Calculations on orthorhombic Fe2MnNi4 in No. 44 with DFT-PBEsol (remark: doubtful) yield a volume of 11 Å³ per atom. With r²SCAN + spin-orbit coupling, we obtain for holes in TlHoSe2 in R-3m a Seebeck coefficient at 300 K (doping 1e+18 per cm³) of 336 μV/K, a Seebeck coefficient at 300 K (doping 1e+19 per cm³) of 155 μV/K and a Seebeck coefficient at 300 K (doping 1e+20 per cm³) of 46 μV/K. With r²SCAN+rVV10, we obtain for triclinic (O2)PdF5(013) in No. 1 (terminated by F (out of (O2)PdF5), with PdF4 (out of (O2)PdF5) and (O2)PdF5 beneath and, on the other side, terminated by O2F (out of (O2)PdF5), with O2PdF4 (out of (O2)PdF5) and (O2)PdF5 beneath) (remark: The work function lies outside the usual range, so it may be wrong) a mean surface energy of 0.28 J/m² and a mean tensile surface stress averaged over directions of -0.2 N/m. With r²SCAN+rVV10, we obtain for rhombohedral K3SbSe4 in No. 161 an electrons per atom (filled shells, K 3p) of 6.0, a band centre from the valence band top (filled shells, K 3p) of -13.02 eV, an electrons per atom (filled shells, Sb 5s) of 1.4, a band centre from the valence band top (filled shells, Sb 5s) of -9.83 eV, an electrons per atom (filled shells, Sb 5p) of 2.6 and an electrons per atom (filled shells, Se 4p) of 4.8.